Computed values

[DFT-r2SCAN] Zr3Rh2PtZn3 [P-62m]: nearest neighbours (Pt–Zn) = 2.57 Å, nearest neighbours (Rh–Zn) = 2.64 Å, nearest neighbours (Zr–Rh) = 2.78 Å
[DFT-r2SCAN] Fe5MoTa6 [Cmmm, orthorhombic]: nearest neighbours (Ta–Fe) = 2.64 Å, nearest neighbours (Ta–Mo) = 2.69 Å
[r2SCAN+rVV10] C38H32O4Si4 [P-1, triclinic]: nearest neighbours (H–C) = 1.08 Å, nearest neighbours (C–C) = 1.39 Å, nearest neighbours (Si–O) = 1.63 Å
[r2SCAN+U] PdCo2K2O6 [C2/m, monoclinic]: nearest neighbours (Co–O) = 1.94 Å, nearest neighbours (Pd–O) = 2.01 Å, nearest neighbours (K–O) = 2.62 Å
[DFT-r2SCAN] divanadium trisulfide (V2S3) [P-1, triclinic]: nearest neighbours (V–S) = 2.33 Å
[r2SCAN+rVV10] SrSbAs [P21/m, monoclinic]: nearest neighbours (Sb–As) = 2.56 Å, nearest neighbours (Sr–As) = 3.09 Å
[DFT-r2SCAN] Pd3Mg2P [R-3m, rhombohedral]: nearest neighbours (Pd–P) = 2.43 Å, nearest neighbours (Mg–Pd) = 2.77 Å
[DFT-r2SCAN] TaCr3Ag2S8 [P1, triclinic]: nearest neighbours (Ta–S) = 2.33 Å, nearest neighbours (Ag–S) = 2.35 Å, nearest neighbours (Cr–S) = 2.37 Å
[DFT-r2SCAN] AgPd2Ca3 [P4/mmm, tetragonal]: nearest neighbours (Ca–Pd) = 3.03 Å, nearest neighbours (Ca–Ag) = 3.18 Å
[DFT-r2SCAN] zinc monoxide (ZnO) [R3m, rhombohedral]: nearest neighbours (Zn–O) = 1.97 Å
[DFT-r2SCAN] Pd2BaSi [R-3m, rhombohedral]: nearest neighbours (Pd–Si) = 2.53 Å, nearest neighbours (Ba–Pd) = 3.37 Å
[DFT-r2SCAN] SrSi6N8 [Imm2, orthorhombic]: nearest neighbours (Si–N) = 1.67 Å, nearest neighbours (Sr–N) = 2.68 Å
[r2SCAN+U] VNb6Tl2Cl18 [R-3, rhombohedral]: nearest neighbours (Nb–Cl) = 2.45 Å, nearest neighbours (V–Cl) = 2.56 Å, nearest neighbours (Tl–Cl) = 3.44 Å
[DFT-r2SCAN] ordered Ba0.25Ca0.75F2 [Pm-3m, cubic]: nearest neighbours (Ca–F) = 2.40 Å, nearest neighbours (Ba–F) = 2.57 Å
[r2SCAN+U] UKRb2F6 [P21/c, monoclinic]: nearest neighbours (U–F) = 2.32 Å, nearest neighbours (K–F) = 2.60 Å, nearest neighbours (Rb–F) = 2.79 Å
[DFT-r2SCAN] Nb2SnBaO8 [C2/m, monoclinic]: nearest neighbours (Nb–O) = 1.79 Å, nearest neighbours (Sn–O) = 2.02 Å, nearest neighbours (Ba–O) = 2.77 Å
[DFT-r2SCAN] LaTa2Ru2 [I4/mmm]: nearest neighbours (Ta–Ru) = 2.58 Å, nearest neighbours (La–Ru) = 3.38 Å
[DFT-r2SCAN] Tl5AtF8 [I-4]: nearest neighbours (At–F) = 2.11 Å, nearest neighbours (Tl–F) = 2.47 Å
[DFT-r2SCAN] TcLa2O5 [I4/m, tetragonal]: nearest neighbours (Tc–O) = 1.92 Å, nearest neighbours (La–O) = 2.41 Å
[r2SCAN+rVV10] C10H12AgN3O6 [P-1]: nearest neighbours (O–H) = 0.97 Å, nearest neighbours (C–H) = 1.08 Å, nearest neighbours (O–N) = 1.24 Å, nearest neighbours (C–N) = 1.34 Å, nearest neighbours (C–O) = 1.34 Å, nearest neighbours (Ag–N) = 2.14 Å
[DFT-r2SCAN] Ga2RhNiCa [I-4m2, tetragonal]: nearest neighbours (Ni–Ga) = 2.41 Å, nearest neighbours (Rh–Ga) = 2.41 Å, nearest neighbours (Ca–Ga) = 3.17 Å
[DFT-r2SCAN] Fe4Pd15Ag [P4/mmm]: nearest neighbours (Fe–Pd) = 2.66 Å, nearest neighbours (Pd–Pd) = 2.71 Å, nearest neighbours (Pd–Ag) = 2.75 Å
[DFT-r2SCAN] V2NiSe4 [C2/m, monoclinic]: nearest neighbours (V–Se) = 2.46 Å, nearest neighbours (Ni–Se) = 2.50 Å
[DFT-r2SCAN] Ca3Pd2P4 [C2/m]: nearest neighbours (P–P) = 2.23 Å, nearest neighbours (Pd–P) = 2.31 Å, nearest neighbours (Ca–P) = 3.05 Å